First-principles data

SevenNet-0 (machine-learned potential) predicts that BeZnS2 [P3m1] has a unit cell volume of 69.49 Å³, a number of formula units Z of 1 and a volume per atom of 17.37 Å³.